DFT results

Ni2CoTeO6 (space group R3) / r²SCAN / total spin moment: 0.00 μB per formula unit
GaAlTe3 (space group Cc) / r²SCAN / total spin moment: 0.00 μB per formula unit
KMg2Zn2As3 (space group R-3m) / r²SCAN / magnetic moment: 0.00 μB per formula unit
L21 Co<sub>2</sub>FeGe / rVV10 / total spin moment: 5.58 μB/formula unit
monoclinic Na1 O3 Ru1 (space group P2<sub>1</sub>/m) / TPSS (remark: another spin order may be lower) / total spin moment per formula unit: 1.01 μB
Ba5CdSn3 (space group P63/mcm) / r²SCAN / magnetic moment: 0.00 μB/formula unit
cubic Ag1 Cl6 Kr2 Sb1 (space group Fm-3m) / r²SCAN / magnetic moment per formula unit: 0.00 μB
monoclinic Bi2 Ni4 S1 (space group P2<sub>1</sub>) / r2SCAN+rVV10 / net moment: 0.00 μB/formula unit
hexagonal Co1 Ir1 (space group P-6m2) / r²SCAN / total magnetic moment: 2.6 μB/formula unit
tetragonal K1 Mn2 S2 (space group I4/mmm) / GGA-PBE / magnetic moment per formula unit: 0.00 μB
tetragonal Ge1 Ni6 Sn1 (space group P4/mmm) / r²SCAN / magnetic moment per formula unit: 0.27 μB
tetragonal La3 Si2 (space group P4/mbm) / r2SCAN+rVV10 (remark: the magnetic order is undecided) / magnetic moment per formula unit: 0.73 μB